Simulation summary

Q: What does PET-MAD-S 1.6 (machine-learned potential) give for Cu2In2STeSe2 in C2?
A: The volume of the unit cell is 399.5 Å³, the number of formula units Z is 2 and the volume per atom is 24.97 Å³.

Task: estimate the r2SCAN meta-GGA result for O3-NaCoO2 in R-3m.
Answer: volume of the unit cell (hexagonal axes, Z = 3) 111.4 Å³ and volume per atom 9.280 Å³

Q: What does MS2 give for LaAg$_{2}$ in #191?
A: The volume of the unit cell is 71.82 Å³ and the number of atoms in the cell is 3.

Q: What does r²SCAN+rVV10 give for KPdTlP$_{2}$ in #11?
A: The volume of the unit cell (Z = 2) is 250.4 Å³.

Q: What does r2SCAN meta-GGA give for Sr$_{3}$Ga$_{8}$ in #71?
A: The volume of the unit cell is 513.3 Å³ and the number of formula units Z is 2.

Q: What does r²SCAN+rVV10 give for Al$_{13}$AsP$_{10}$Se$_{3}$ in #143?
A: The volume of the unit cell (27 atoms) is 576.7 Å³.

Task: estimate the WC result for Ir$_{2}$ZnGa in #225.
Answer: volume of the unit cell 217.0 Å³ and number of formula units Z 4

Task: estimate the r2SCAN meta-GGA result for AlB2-type NbB$_{2}$.
Answer: volume of the unit cell (Z = 1) 27.72 Å³

Q: What does DFT (PBEsol) give for Nb$_{3}$Se in #223?
A: The volume of the unit cell is 132.5 Å³ and the number of formula units Z is 2.

Q: What does HSE06 hybrid DFT give for Pb$_{5}$CdSe$_{3}$Te$_{3}$ in #156?
A: The volume of the unit cell is 368.5 Å³ and the number of atoms in the cell is 12.

Q: What does r2SCAN meta-GGA give for Sc$_{2}$AsS in #166?
A: The volume of the unit cell (hexagonal axes) is 229.5 Å³ and the number of atoms in the cell is 12.

Q: What does DFT (PBEsol) give for Cu12Si5 in R32?
A: The volume of the unit cell (hexagonal axes) is 615.4 Å³ and the number of atoms in the cell is 51.

Q: What does DFT (PBEsol) give for rutile SnO2 in P42/mnm?
A: The volume of the unit cell (Z = 2) is 73.29 Å³.

Q: What does r2SCAN meta-GGA give for Ta2RuPt in Cmmm?
A: The volume of the unit cell (Z = 4) is 256.6 Å³ and the volume per atom is 16.04 Å³.

Task: estimate the DFT (PBEsol) result for Heusler Rh2CuSn in Fm-3m.
Answer: volume of the unit cell 231.9 Å³ and number of atoms in the cell 16

Task: estimate the r2SCAN meta-GGA result for NdPt2Zn4 in P42/mnm.
Answer: volume of the unit cell 241.5 Å³ and number of formula units Z 2

Q: What does r²SCAN+rVV10 give for RbTaW$_{2}$Se$_{6}$ in #193?
A: The volume of the unit cell is 520.2 Å³ and the number of atoms in the cell is 20.

Q: What does r²SCAN+rVV10 give for Sb$_{2}$SiO$_{5}$ in #36?
A: The volume of the unit cell is 426.2 Å³, the number of formula units Z is 4 and the volume per atom is 13.32 Å³.

Q: What does RPBE give for Ag$_{2}$PtO$_{2}$ in #166?
A: The volume of the unit cell (hexagonal axes) is 259.6 Å³, the number of atoms in the cell is 15 and the volume per atom is 17.31 Å³.

Q: What does MACE-MPA-0 (machine-learned potential) give for SrZn$_{3}$Ga in #107?
A: The volume of the unit cell is 210.0 Å³ and the number of atoms in the cell is 10.

Q: What does MACE-MPA-0 (machine-learned potential) give for HfNb$_{3}$O$_{8}$ in #71?
A: The volume of the unit cell (24 atoms) is 297.7 Å³.

Task: estimate the r²SCAN+U+rVV10 result for NiFe$_{2}$Cl$_{6}$ in #58.
Answer: volume of the unit cell 362.7 Å³, number of formula units Z 2 and volume per atom 20.15 Å³

Task: estimate the revTPSS result for YAlCO in #186.
Answer: volume of the unit cell 107.2 Å³ and number of formula units Z 2

Task: estimate the PET-MAD-S 1.6 (machine-learned potential) result for K$_{3}$Bi$_{3}$TeS$_{2}$Se$_{3}$ in #8.
Answer: volume of the unit cell 733.9 Å³ and number of formula units Z 2